Simulation summary

Within r²SCAN, Sr2AlRuO6 in Fm-3m is found to have a shear modulus G of 115 GPa, a tensile modulus of 287 GPa, a Poisson's ratio of 0.24, a crystal density of 5.82 g/cm³, a B of 186 GPa and a universal elastic anisotropy (AU) of 0.04.
Ca2Pt4Zn3Ga in P-4m2, no. 115 was studied in r²SCAN, where its shear modulus G equals 25.6 GPa, its tensile modulus equals 71.3 GPa, its Poisson's ratio equals 0.39, its crystal density equals 10.1 g/cm³, its B equals 107 GPa and its universal elastic anisotropy (AU) equals 0.28.
Co2Mn3O8 in Pmn21 was studied in r2SCAN+U, where its shear modulus G equals 68.3 GPa, its tensile modulus equals 180 GPa, its Poisson's ratio equals 0.32, its crystal density equals 5.18 g/cm³, its B equals 160 GPa and its universal elastic anisotropy (AU) equals 1.4. In experiments on it, the density is 5.13 g/cm³ (orthorhombic).
Y2TaPt9 in P4/mmm, no. 123 was studied in r²SCAN, where its shear modulus G equals 91.4 GPa, its tensile modulus equals 240 GPa, its Poisson's ratio equals 0.31, its crystal density equals 17.6 g/cm³, its B equals 210 GPa and its universal elastic anisotropy (AU) equals 0.30.
ScVFe2 in P4/mmm, no. 123 was studied in r²SCAN, where its shear modulus G equals 55.9 GPa, its tensile modulus equals 140 GPa, its Poisson's ratio equals 0.25, its crystal density equals 5.92 g/cm³, its B equals 95.3 GPa and its universal elastic anisotropy (AU) equals 0.03.
YNi2Al9 in I41/amd, no. 141 was studied in r²SCAN, where its shear modulus G equals 40.9 GPa, its tensile modulus equals 109 GPa, its Poisson's ratio equals 0.33, its crystal density equals 3.96 g/cm³, its B equals 107 GPa and its universal elastic anisotropy (AU) equals 0.41.
Li3NiIr5Zn in Cm, no. 8 was studied in GGA-PBEsol, where its shear modulus G equals 80 GPa and its tensile modulus equals 210 GPa.
CaRh6SiP3 in P-6m2, no. 187 was studied in r²SCAN, where its shear modulus G equals 70.8 GPa, its tensile modulus equals 191 GPa, its Poisson's ratio equals 0.35, its crystal density equals 8.31 g/cm³, its B equals 212 GPa and its universal elastic anisotropy (AU) equals 0.72.
C6H10 in P-1, no. 2 was studied in r2SCAN+rVV10, where its shear modulus G equals 7.4 GPa, its tensile modulus equals 17.9 GPa, its Poisson's ratio equals 0.22, its crystal density equals 1.14 g/cm³, its B equals 10.4 GPa and its universal elastic anisotropy (AU) equals 0.78.
Within r²SCAN, CeNiB4 in I4/mmm, no. 139 is found to have a shear modulus G of 156 GPa, a tensile modulus of 370 GPa, a Poisson's ratio of 0.19, a crystal density of 6.50 g/cm³, a B of 198 GPa and a universal elastic anisotropy (AU) of 0.08.
Sc2Co2Ga in Immm, no. 71 was studied in r²SCAN, where its shear modulus G equals 48.1 GPa, its tensile modulus equals 127 GPa, its Poisson's ratio equals 0.32, its crystal density equals 5.87 g/cm³, its B equals 114 GPa and its universal elastic anisotropy (AU) equals 0.65.
FeB-type hafnium monoboride in Pnma, no. 62 was studied in r²SCAN, where its shear modulus G equals 174 GPa and its tensile modulus equals 406 GPa.
NbV2O7 in Pa-3, no. 205 was studied in r2SCAN+U, where its shear modulus G equals 34 GPa and its tensile modulus equals 90 GPa.
In2AlN3 in P63mc, no. 186 was studied in r²SCAN, where its shear modulus G equals 69 GPa and its tensile modulus equals 180 GPa.
trirutile LiFe2F6 in P42nm, no. 102 was studied in r2SCAN+U, where its shear modulus G equals 34.9 GPa, its tensile modulus equals 91.4 GPa, its Poisson's ratio equals 0.31, its crystal density equals 3.82 g/cm³, its B equals 79.5 GPa and its universal elastic anisotropy (AU) equals 1.1.
Within r²SCAN, Y3Ga2Ge2 in Immm, no. 71 is found to have a shear modulus G of 62 GPa and a tensile modulus of 149 GPa.